First-principles data

Crystal & Space group & Case & Theory & Wavenumber below which modes carry 50% of the heat in a polycrystal with 100 nm grains [cm⁻¹] & Wavenumber below which modes carry 90% of the heat in a polycrystal with 100 nm grains [cm⁻¹] \\
\hline
Li3VO4 & Pnma & at 600 K & DFT (r2SCAN) & 87 & 231 \\